[r2SCAN] MnGaGe in P4/nmm: conventional cell volume (6 atoms) = 97.08 Å³